DFT results

When Fe3Si4B (I4/mcm) is calculated with r2SCAN, harmonic, at constant volume, the constant-volume heat capacity at 298 K (r2SCAN, harmonic approximation) is 164.8 J/(mol K).
We ran r2SCAN, harmonic, at constant volume on HfNi2B2 (I4/mmm) and found that its constant-volume heat capacity at 298 K (r2SCAN, harmonic approximation) is 99.0 J/(mol K).
We ran r2SCAN+rVV10, harmonic, at constant volume on AgCuGa2Te2Se2 (C2) and found that its constant-volume heat capacity at 298 K (r2SCAN, harmonic approximation) is 191.2 J/(mol K).
When Be3ScN3 (P6_3/mmc) is calculated with r2SCAN, harmonic, at constant volume, the constant-volume heat capacity at 298 K (r2SCAN, harmonic approximation) is 105.0 J/(mol K).
When tricobalt phosphide (Co3P) (P4/nmm) is calculated with r2SCAN, harmonic, at constant volume, the constant-volume heat capacity at 298 K (r2SCAN, harmonic approximation) is 86.0 J/(mol K).
When NbO(AsO4) (Pnma) is calculated with r2SCAN, harmonic, at constant volume, the constant-volume heat capacity at 298 K (r2SCAN, harmonic approximation) is 124.6 J/(mol K).
When ZnGa4As4S (R3m) is calculated with r2SCAN, harmonic, at constant volume, the constant-volume heat capacity at 298 K (r2SCAN, harmonic approximation) is 231 J/(mol K).
We ran r2SCAN, harmonic, at constant volume on ErCu4Ge2 (P4_2/mnm) and found that its constant-volume heat capacity at 298 K (r2SCAN, harmonic approximation) is 166.6 J/(mol K).
We ran r2SCAN+rVV10, harmonic, at constant volume on Pr2B4O8ICl (P1) and found that its constant-volume heat capacity at 298 K (r2SCAN, harmonic approximation) is 256 J/(mol K).
We ran r2SCAN+rVV10, harmonic, at constant volume on Cu15Te8 (P3m1) (element: Cu) and found that its constant-volume heat capacity at 298 K (r2SCAN, harmonic approximation) is 554 J/(mol K).
As measured, U3Si (I4/mcm) has a heat capacity of 131.7 J/(mol K) (polycrystal, 307 K, arc-melted, cast and annealed). When triuranium silicide (U3Si) (I4/mmm) (element: U) is calculated with r2SCAN, harmonic, at constant volume, the constant-volume heat capacity at 298 K (r2SCAN, harmonic approximation) is 94.8 J/(mol K).
When BaZnH4 (Pnma) is calculated with r2SCAN, harmonic, at constant volume, the constant-volume heat capacity at 298 K (r2SCAN, harmonic approximation) is 81.6 J/(mol K).
We ran r2SCAN, harmonic, at constant volume on Hf2Ti3Si4 (P2_1/c) and found that its constant-volume heat capacity at 298 K (r2SCAN, harmonic approximation) is 193.5 J/(mol K).
When Ba7Ca(O2)8 (Cm) is calculated with r2SCAN, harmonic, at constant volume, the constant-volume heat capacity at 298 K (r2SCAN, harmonic approximation) is 511 J/(mol K).
When LaMn4Si2 (Cmmm) is calculated with r2SCAN, harmonic, at constant volume, the constant-volume heat capacity at 298 K (r2SCAN, harmonic approximation) is 161.7 J/(mol K).
When GaTi3N2 (P6_3/mmc) is calculated with r2SCAN, harmonic, at constant volume, the constant-volume heat capacity at 298 K (r2SCAN, harmonic approximation) is 117.6 J/(mol K).
We ran r2SCAN, harmonic, at constant volume on LuTi2N (Cmmm) and found that its constant-volume heat capacity at 298 K (r2SCAN, harmonic approximation) is 84.8 J/(mol K).
When La5Zn2O2 (Ima2) is calculated with r2SCAN+rVV10, harmonic, at constant volume, the constant-volume heat capacity at 298 K (r2SCAN, harmonic approximation) is 212.4 J/(mol K).
We ran r2SCAN, harmonic, at constant volume on Ba2HfO4 (I4/mmm) and found that its constant-volume heat capacity at 298 K (r2SCAN, harmonic approximation) is 149.8 J/(mol K).
When Ti4CN3 (Pm-3m) (element: Ti) is calculated with r2SCAN, harmonic, at constant volume, the constant-volume heat capacity at 298 K (r2SCAN, harmonic approximation) is 143.2 J/(mol K).
When ScNi2Ge (Fm-3m) is calculated with r2SCAN, harmonic, at constant volume, the constant-volume heat capacity at 298 K (r2SCAN, harmonic approximation) is 94.0 J/(mol K).
We ran r2SCAN, harmonic, at constant volume on Mg2HfIr2Ag (P4/mmm) and found that its constant-volume heat capacity at 298 K (r2SCAN, harmonic approximation) is 141.0 J/(mol K).
When Mo24Si7P (Im-3) (element: P) is calculated with r2SCAN, harmonic, at constant volume, the constant-volume heat capacity at 298 K (r2SCAN, harmonic approximation) is 717 J/(mol K).
When NaAlSe2 (I4/mcm) (element: Na) is calculated with r2SCAN, harmonic, at constant volume, the constant-volume heat capacity at 298 K (r2SCAN, harmonic approximation) is 92.4 J/(mol K).
When Hg4TeS3 (Pmn2_1) is calculated with r2SCAN+rVV10, harmonic, at constant volume, the constant-volume heat capacity at 298 K (r2SCAN, harmonic approximation) is 190.4 J/(mol K).
When NaNi4H8 (C2/m) is calculated with r2SCAN, harmonic, at constant volume, the constant-volume heat capacity at 298 K (r2SCAN, harmonic approximation) is 147 J/(mol K).
When SrThIr4 (F-43m) is calculated with r2SCAN, harmonic, at constant volume, the constant-volume heat capacity at 298 K (r2SCAN, harmonic approximation) is 145.8 J/(mol K).
We ran r2SCAN, harmonic, at constant volume on magnesium metaborate (MgB2O4) (Pbcn) and found that its constant-volume heat capacity at 298 K (r2SCAN, harmonic approximation) is 99.4 J/(mol K).
When Y3NiSn3 (C2/m) is calculated with r2SCAN+rVV10, harmonic, at constant volume, the constant-volume heat capacity at 298 K (r2SCAN, harmonic approximation) is 168.0 J/(mol K).
When Cu6InO8 (Fm-3m) is calculated with r2SCAN, harmonic, at constant volume, the constant-volume heat capacity at 298 K (r2SCAN, harmonic approximation) is 291 J/(mol K).
We ran r2SCAN, harmonic, at constant volume on Ag2GeS3 (Cmc2_1) (element: Ag) and found that its constant-volume heat capacity at 298 K (r2SCAN, harmonic approximation) is 137.4 J/(mol K).
When PtTi15O32 (P-4m2) is calculated with r2SCAN, harmonic, at constant volume, the constant-volume heat capacity at 298 K (r2SCAN, harmonic approximation) is 883 J/(mol K).